Calculated properties

tetragonal Cs$_{3}$ReO$_{4}$ (space group I$\bar{4}$2m, no. 121) was studied in MACE-MPA-0 (machine-learned potential), where its formation enthalpy equals -1.75 eV per atom.

In on Ge's site in Ca3Ge4 (space group P63/m) (site 6h at 0.37 0.06 0.25) was studied in HSE06, where its transition level ε(0/1-) measured from the VBM equals 0.40 eV and its transition level ε(0/1-) measured down from the CBM equals 0.30 eV.

Within r²SCAN, V$_\text{Ca}$–La$_\text{Ca}$ in fluorite CaF$_{2}$ (remark: the host may rearrange around La_Ca–v_Ca(+2); a lower state of La_Ca–v_Ca(+2) may be missing; the host may rearrange around v_Ca(+1); a lower state of v_Ca(+1) may be missing) is found to have an E$_{bind}$ for La$_\text{Ca}^{1+}$ + V$_\text{Ca}^{1+}$ -> (La$_\text{Ca}$-V$_\text{Ca}$)$^{2+}$ (energy released on pairing) of -0.04 eV.

orthorhombic Y$_{2}$Pd$_{2}$Cu (space group Immm, no. 71) was studied in r²SCAN, where its V$_{zz}$(Y) equals 3.92 ×10²¹ V/m², its η$_{Q}$(Y) equals 0.96, its V$_{zz}$(Pd) equals 14.1 ×10²¹ V/m², its η$_{Q}$(Pd) equals 0.41, its size of the Pd NMR quadrupolar coupling C$_{Q}$ equals 226 MHz and its highest zero-field quadrupole resonance frequency of the Pd nuclei equals 65.7 MHz.